Calculated properties

[PBE] SrMgAu in No. 62: total magnetic moment per formula unit = 0.00 μB
[r2SCAN] Ti2TaNbNi2Al10 in I4/mmm (remark: another spin order may be lower): magnetic moment per formula unit = 2.82 μB
[r2SCAN] Sr2EuMoO6 in P21/c: magnetic moment = 7.0 μB per formula unit
[rev-vdW-DF2] Th3Si2 in No. 127: net moment per formula unit = 0.00 μB
[PBE] Fe2Si in P-3m1 (remark: other calculations of this phase find no net moment): total magnetic moment = 2.02 μB/formula unit
[optB88-vdW] FeIr2Zn in P4/mmm: magnetic moment = 0.00 μB/formula unit
[r²SCAN+D4] Bi2Te3 in No. 164: net magnetic moment per formula unit = 0.00 μB
[r²SCAN+rVV10] MnTe2 in No. 64 (remark: another spin order may be lower): total magnetic moment per formula unit = 3.17 μB
[r2SCAN] TiMn2Ga5 in No. 139: total magnetic moment = 5.90 μB per formula unit
[PBEsol] In3N2 in No. 156: total spin moment = 0.00 μB per formula unit
[r²SCAN+rVV10] 2H-TaS2 in No. 194: magnetic moment per formula unit = 0.00 μB
[optB86b-vdW] Sc3Rh3FeCo2Cd3 in Imm2 (remark: another spin order may be lower): magnetic moment = 2.67 μB per formula unit
[r²SCAN+U] Mg8Ni15RhO24 in Cm: net moment = 31.00 μB/formula unit
[r2SCAN] Mn2Fe3F15 in No. 15: total spin moment per formula unit = 0.00 μB
[PBE+U] Cr4GeO8 in No. 12 (remark: another spin order may be lower): net moment per formula unit = 12.00 μB
[r2SCAN] BeNiO2 in No. 131: total magnetic moment per formula unit = 0.00 μB
[r²SCAN+rVV10] half-Heusler LuPtBi: total spin moment = 0.00 μB per formula unit
[r2SCAN] TaMoFe4 in F-43m: total spin moment = 9.75 μB per formula unit
[TM] Sc4PtCo2Ga in No. 166 (remark: another spin order may be lower): total magnetic moment = 1.61 μB per formula unit
[r²SCAN0] MgO in No. 217: magnetic moment = 0.00 μB per formula unit
[r2SCAN] La6Fe11Al3 in No. 108: magnetic moment per formula unit = 0.00 μB
[rev-vdW-DF2] SiSe in No. 36: total magnetic moment = 0.00 μB per formula unit
[r²SCAN+U] MnTiIrO6 in No. 31: total spin moment per formula unit = 2.00 μB
[HSE06] WMoO6 in No. 14: magnetic moment = 0.00 μB per formula unit
[r2SCAN] CuSe2O5 in No. 15: net moment = 0.00 μB per formula unit
[r²SCAN+U] Cs2LiCrF6 in No. 225 (remark: the magnetic order is undecided): net magnetic moment = 3.0 μB per formula unit
[HSE06] EuZn3In in No. 107 (remark: another spin order may be lower): total magnetic moment per formula unit = 7.19 μB
[r²SCAN+rVV10] Li6TlPb in No. 166: total spin moment = 0.00 μB per formula unit
[r2SCAN] Ta3FeS6 in P6322 (remark: other calculations of this phase find no net moment): net magnetic moment = 0.99 μB per formula unit
[r²SCAN+rVV10] La3GaP4 in Pmc21: magnetic moment per formula unit = 0.00 μB
[r²SCAN+U] V2MoO4 in Imma: total spin moment per formula unit = 2.00 μB
[r2SCAN] Sm2Pd2Cd in No. 127 (remark: 4f moments left out): net moment = 0.00 μB per formula unit